First-principles data

Within r²SCAN+rVV10 shifted to the HSE06 gap, cesium platinum iodide (Fm-3m) is found to have a direct absorption at 589 nm of 10 per μm and an efficiency of an ideal solar cell 0.5 μm thick by direct absorption of 15.0 %.